Q: What does DFT (r2SCAN) give for SrPtSiN [P4/nmm]?
A: The magnetic moment is 0.00 μB per formula unit.

Q: What does DFT (r2SCAN) give for V5Mn4Co [P4/mmm, no. 123]?
A: The magnetic moment is 1.05 μB per formula unit.

Q: What does revPBE give for GdRh [Pm-3m, no. 221]?
A: The magnetic moment is 7.0 μB per formula unit.

Task: estimate the r2SCAN+U result for SrCo2(AsO4)2 [P-1].
Answer: magnetic moment 0.00 μB/formula unit

Q: What does DFT (r2SCAN) give for Na2In2Bi2Sb5As [Pmn21, no. 31]?
A: The total magnetization per formula unit is 0.00 Bohr magnetons.

Q: What does DFT (r2SCAN) give for rock-salt HfC [Fm-3m]?
A: The total spin moment per formula unit is 0.00 μB.

Q: What does v2-sregTM give for UIr2Ge2 [I4/mmm, no. 139] (remark: not the ground state)?
A: The total magnetic moment per formula unit is 2.50 μB.

Q: What does hybrid DFT (HSE06) give for MnRuGe [P63/mmc, no. 194] (remark: another spin order may be lower)?
A: The total spin moment is 3.64 μB per formula unit.